First-principles data

* intermetallic Cu7Cd [Fm-3m, #225]: OFR2 unit cell volume 395.9 Å³, number of formula units Z 4, volume per atom 12.37 Å³